Calculated properties

| Formula | Space group | Functional | Critical temperature within the anisotropic Migdal–Eliashberg formalism [K] |
|---|---|---|---|
| Y4SiS3 | I4/mmm | anisotropic Eliashberg theory in PBEsol | 0.0 |
| LiPtBi | F-43m | anisotropic Eliashberg theory in PBEsol | 1.2 |